Simulation summary

Within r²SCAN, a neutral vacancy on the Cd sublattice (site 3 of 3) in trigonal Cd3HgZn2Se6 (space group #156) (36-atom cell) (remark: doubtful: the moment doesn't fit the electron count, so bands are partly filled on this k-mesh) is found to have a total spin moment per cell of 0.739 Bohr magnetons and a largest local spin magnetic moment μ_spin of 0.133 Bohr magnetons.
tetragonal LaRhSi (space group #129) was studied in r²SCAN, where its mean atomic volume equals 22.1 A^3/atom.
Measurements on Fe (Im-3m) find a mean surface energy of 2.1 J/m² (generally measured just below the melting point). The (110) surface of bcc Fe (space group Im-3m) (22.0 Å film) was studied in GGA-PBE, where its surface energy per unit area equals 2.49 J m-2.
Within r²SCAN, Sr2NH (space group R-3m) is found to have a mass per unit volume of 3.99 g/cm3, an energy relative to the most stable decomposition products of -33 meV per atom and a cohesive energy of 3.44 eV per atom.
Within vdW-DF-C09, tetragonal IrO2 (space group #136) is found to have a density of electronic states g(E) within roughly 0.2 eV on either side of the Fermi level of 0.473 states/eV per atom.
cubic CaZrF6 (space group Fm-3m) was studied in r²SCAN, where its clamped-ion dielectric permittivity ε(∞) equals 1.90, its lowest optical phonon frequency at Γ equals 18 cm⁻¹ and its highest zone-centre phonon wavenumber with the longitudinal-optical (LO) correction equals 629 cm⁻¹.
Within r²SCAN, CsTl4F5 (space group C2/m) is found to have a mass per unit volume of 7.03 g/cm3 and a cohesive energy of 3.38 eV per atom.
Within r2SCAN+rVV10, hexagonal AlCl3 (space group #194) is found to have a calculated bandgap of 4.54 eV.
Within GFN1-xTB (tight binding), tetragonal ordered Sn0.25Si0.75 (space group #115) (-0.8% uniaxial strain along [100]) is found to have a strain energy of 0.374 meV per atom and a σ (uniaxial, tension positive) of -0.683 GPa.
Within r2SCANh, orthorhombic Ni3O4 (space group #65) is found to have a calculated bandgap of 1.76 eV.
orthorhombic KSb3O4Br2 (space group #38) was studied in G0W0 with spin-orbit coupling, where its calculated bandgap equals 3.18 eV.
Within VASP (PBEsol), As-doped (10^17.5 cm⁻³) CdTe alloyed with 25% MgTe and grown at 500 °C with an anion share of 0.5 is found to have a compensating charge density (log10 of the value in cm⁻³) of 12.17 and a supersaturation (μ − μ_sat) of -0.0458 eV.